DFT results

Task: estimate the DFT (PBEsol) result for FeNiZn4CdAg (Pmmm) (1 + 1 superlattice).
Answer: ρ_calc 8.901 g/cm^3, average nearest-neighbour interatomic distance 2.670 Å, a-axis lattice constant 3.727 Å, b lattice parameter 5.463 Å, length of lattice vector c 5.463 Å and mean bond length at the Cd site for 12-fold coordination 2.719 Å

Task: estimate the r2SCAN meta-GGA result for triclinic B2 La1 O6 Sc1 (P-1, triclinic).
Answer: ρ_calc 4.30 g/cm^3, energy relative to competing phases 11 meV atom⁻¹ and cohesive energy per atom 7.04 eV atom⁻¹

Q: What does r2SCAN meta-GGA give for monoclinic hafnium tantalum niobium carbide (Hf4TaNbC6) (C2/m, monoclinic)?
A: The ρ_calc is 12.22 g/cm^3, the average nearest-neighbour interatomic distance is 2.276 Å, the a-axis lattice constant is 16.84 Å, the b lattice parameter is 3.236 Å, the length of lattice vector c is 5.606 Å and the cell angle beta (conventional cell) is 109.4 deg.

Q: What does r2SCAN+rVV10 give for monoclinic bismuth palladium zirconium sulfide (BiPd2ZrS6) (Pm, monoclinic)?
A: The ρ_calc is 5.45 g/cm^3, the energy relative to competing phases is 65 meV atom⁻¹ and the cohesive energy per atom is 4.38 eV atom⁻¹.